Calculated properties

| Formula | Space group | System | Method | Remark | Result |
|---|---|---|---|---|---|
| hexagonal actinium chloride | P6_3/m | Zr at the Ac position (Zr(Ac)), defect formation energy minimized over growth conditions | r2SCAN+rVV10 with HSE06 band edges | - | defect formation energy at the valence band maximum (q = +2) -1.63 eV; defect formation energy at the valence band maximum (q = +1) -2.09 eV; defect formation energy at the valence band maximum (q = 0) 1.38 eV; defect formation energy at the valence band maximum (q = -1) 6.39 eV; defect formation energy at the valence band maximum (q = -2) 12.39 eV; defect formation energy at the valence band maximum (q = -3) 19.24 eV |
| alpha-ZnP2O6 | C2/c | S on O's site, site 8f at 0.12 0.07 0.66, in the growth that favours it most | r2SCAN with HSE06 band edges | further charges may be stable | defect formation energy at the valence band maximum (q = +4) -1.84 eV; defect formation energy at the valence band maximum (q = +3) -1.98 eV; defect formation energy at the valence band maximum (q = +2) -1.97 eV; defect formation energy at the valence band maximum (q = +1) -0.60 eV; defect formation energy at the valence band maximum (q = 0) 1.08 eV |
| orthorhombic CuS5Sb2Sc | Cmc2_1 | Sn at the Sb position (Sn(Sb)), Wyckoff site 4a, (x, y, z) = (0, 0.35, 0.78), atomic chemical potentials minimizing the defect formation energy | r2SCAN+rVV10 with HSE06 band edges | - | defect formation energy at the valence band maximum (q = +1) 1.30 eV; defect formation energy at the valence band maximum (q = 0) 1.05 eV; defect formation energy at the valence band maximum (q = -1) 1.07 eV |
| SrBi6O4(PO4)4 | P-1 | F on O's site, site 2i at 0.32 0.91 0.9, in the growth that favours it most | r2SCAN with HSE06 band edges | further charges may be stable | defect formation energy at the valence band maximum (q = +1) -2.42 eV; defect formation energy at the valence band maximum (q = 0) 1.40 eV; defect formation energy at the valence band maximum (q = -1) 5.15 eV |
| monoclinic Cu2GeHgSe2Te2 | C2 | Er at the Hg position (Er(Hg)), defect formation energy minimized over growth conditions | r2SCAN+rVV10 with HSE06 band edges | - | defect formation energy at the valence band maximum (q = +1) 1.48 eV; defect formation energy at the valence band maximum (q = 0) 1.90 eV |
| tetragonal As4BeGe2Zn | I-42m | Be antisite on the Zn site (Be(Zn)), defect formation energy minimized over growth conditions | r2SCAN with HSE06 band edges | - | defect formation energy at the valence band maximum (q = 0) -0.04 eV |
| cubic iron diselenide | Pa-3 | Se vacancy (V(Se)), defect formation energy minimized over growth conditions | r2SCAN with HSE06 band edges | - | defect formation energy at the valence band maximum (q = +1) 1.65 eV; defect formation energy at the valence band maximum (q = 0) 3.19 eV; defect formation energy at the valence band maximum (q = -1) 4.88 eV |
| orthorhombic CuLuS3Sr | Cmcm | Sr vacancy (V(Sr)), defect formation energy minimized over growth conditions | r2SCAN with HSE06 band edges | further charges may be stable | defect formation energy at the valence band maximum (q = +2) 2.56 eV; defect formation energy at the valence band maximum (q = -1) 1.92 eV; defect formation energy at the valence band maximum (q = -2) 2.36 eV |
| rock-salt CdS | Fm-3m | Ag on Cd's site, in the growth that favours it most | r2SCAN with HSE06 band edges | - | defect formation energy at the valence band maximum (q = -1) 1.28 eV |
| orthorhombic B5IO9Ra2 | Pnn2 | H in an interstitial position (H(i)), defect formation energy minimized over growth conditions | r2SCAN with HSE06 band edges | - | defect formation energy at the valence band maximum (q = +1) -1.42 eV; defect formation energy at the valence band maximum (q = -1) 4.86 eV |
| monoclinic Ag2Al2SSe3 | C2 | Co at the Al position (Co(Al)), defect formation energy minimized over growth conditions | r2SCAN with HSE06 band edges | further charges may be stable | defect formation energy at the valence band maximum (q = 0) 0.62 eV; defect formation energy at the valence band maximum (q = -1) 1.60 eV; defect formation energy at the valence band maximum (q = -2) 4.67 eV |
| rhombohedral Sb2Se2Te | R3m | Te antisite on the Sb site (Te(Sb)), Wyckoff site 3a, (x, y, z) = (0, 0, 0), atomic chemical potentials minimizing the defect formation energy | r2SCAN+rVV10 with HSE06 band edges | - | defect formation energy at the valence band maximum (q = +1) 0.23 eV; defect formation energy at the valence band maximum (q = 0) 0.87 eV |
| Al2BiSb | I-42d | Bi on Al's site, in the growth that favours it most | r2SCAN+rVV10 with HSE06 band edges | further charges may be stable | defect formation energy at the valence band maximum (q = +1) 0.96 eV; defect formation energy at the valence band maximum (q = 0) 1.47 eV; defect formation energy at the valence band maximum (q = -1) 2.90 eV; defect formation energy at the valence band maximum (q = -2) 4.20 eV; defect formation energy at the valence band maximum (q = -3) 6.05 eV |
| tetragonal scheelite bismuth vanadate | I4_1/a | interstitial Bi (Bi(i)), defect formation energy minimized over growth conditions | r2SCAN with HSE06 band edges | - | defect formation energy at the valence band maximum (q = +3) -2.85 eV; defect formation energy at the valence band maximum (q = +1) 2.42 eV |
| MgCuAs | P4/nmm | Ni on Mg's site, in the growth that favours it most | r2SCAN with HSE06 band edges | - | defect formation energy at the valence band maximum (q = +1) 2.10 eV; defect formation energy at the valence band maximum (q = 0) 1.40 eV; defect formation energy at the valence band maximum (q = -1) 1.50 eV; defect formation energy at the valence band maximum (q = -2) 1.60 eV |
| lapieite (CuNiS3Sb) | - | S vacancy (V(S)), Wyckoff site 4a, (x, y, z) = (0.21, 0.13, 0.91), atomic chemical potentials minimizing the defect formation energy | r2SCAN with HSE06 band edges | further charges may be stable | defect formation energy at the valence band maximum (q = +2) 1.76 eV; defect formation energy at the valence band maximum (q = +1) 0.94 eV; defect formation energy at the valence band maximum (q = 0) 1.38 eV |